Simulation summary

According to r²SCAN, As1 Cd1 Ge1 P1(010) in #9 (top layer CdAs, then Ge) has an isotropic part of the surface stress tensor (positive for tension) of 0.8 N/m.